Computed values

Q: What does r2SCAN meta-GGA give for rhombohedral PtPd2Sc4 [R-3m, rhombohedral]?
A: The bandwidth of hyperbolic dispersion is 0.00 eV and the average interband ε₂ between 800 and 2500 nm is 40.

Task: estimate the r2SCAN meta-GGA result for orthorhombic Pd5CaGe2 [Immm, orthorhombic].
Answer: bandwidth of hyperbolic dispersion 0.00 eV and average interband ε₂ between 800 and 2500 nm 36

Task: estimate the r²SCAN+rVV10 result for AgSnSb2Te4 [P2/m].
Answer: bandwidth of hyperbolic dispersion 0.00 eV and average interband ε₂ between 800 and 2500 nm 46

Task: estimate the r2SCAN meta-GGA result for tetragonal Sn4Cu3MgSr2 [P-4m2, tetragonal].
Answer: bandwidth of hyperbolic dispersion 0.00 eV and average interband ε₂ between 800 and 2500 nm 23